DFT results

Calculations on CaFeV(P$_2$O$_7$)$_2$ (space group #1) with r2SCAN+U shifted to the HSE06 gap yield a 589 nm index of refraction with vibration direction approximately normal to (100) of 1.66, a n (λ = 589 nm, E at 31° to b) of 1.77 and a RI at 589 nm (35° from the c axis) of 1.92.